First-principles data

Within DFT-r2SCAN, (H3O)K(HSO4)2 (P21/c) is found to have a K-site Vzz of 1.59 ×10²¹ V/m², an EFG asymmetry (K) of 0.48, a modulus of the potassium nuclear quadrupole coupling e²Qq/h of 2.31 MHz and a highest K NQR frequency of 1.20 MHz.
Hf2AuC (P63/mmc, #194) was studied in DFT-r2SCAN, where its K0 equals 169 GPa.
A neutral Al antisite on the Ru site (next to 4 Al, 9 Cu and 1 Ru) in Ru2Cu7Al3 (P3m1, #156) (36-atom cell, from the pure elements) was studied in MS1 (remark: doubtful: it includes the strain energy of another functional's geometry), where its formation energy equals -1.32 eV.
V2NiP3 (C2/m, #12) was studied in DFT-r2SCAN, where its 3d-projected local density of states at the Fermi level per eV per vanadium atom equals 0.79, its 3d-projected local density of states at the Fermi level per eV per nickel atom equals 0.42 and its 3p-projected local density of states at the Fermi level per eV per phosphorus atom equals 0.12.
Within Eliashberg theory (on r²SCAN's linear response, with PBEsol's spin-orbit correction), HfZr4N5 (I4/m, #87) is found to have a linear specific heat coefficient γel (r2SCAN, incl. any SOC correction) of 13.92 mJ/(mol K²), an anisotropic Migdal–Eliashberg critical temperature Tc (r²SCAN, SOC-corrected where applicable) of 13.6 K, a λep of 0.85, a superconducting transition temperature from isotropic Eliashberg theory of 13.0 K, a superconducting gap variation across the Fermi surface (r2SCAN, SOC-corrected where applicable) of 44 % and a clean-limit London penetration depth (r2SCAN, with any spin-orbit correction) of 34 nm.
Within r²SCAN+D3(BJ), Al2Te2S (P1, #1) (remark: doubtful: it includes the strain energy of another functional's geometry) is found to have an Al2Te3–Al2S3 mixing energy (Cc endmembers as reference) of 45.90 meV atom⁻¹.
Within r²SCAN+rVV10 with HSE06 band edges, a Se vacancy defect in bismuth diselenide (C2/m, #12) (site 4i at 0.42 0 0.04, in the growth that favours it most) is found to have a formation energy ΔEf with the Fermi level at the center of the bandgap of 0.82 eV.
SrGa2Sn (Pnma, #62) was studied in DFT-r2SCAN, where its Sr-site Vzz equals -0.96 ×10²¹ V/m², its EFG asymmetry (Sr) equals 0.19, its modulus of the strontium nuclear quadrupole coupling e²Qq/h equals 7.07 MHz, its highest Sr NQR frequency equals 1.17 MHz, its Sn-site Vzz equals 10.1 ×10²¹ V/m² and its EFG asymmetry (Sn) equals 0.33.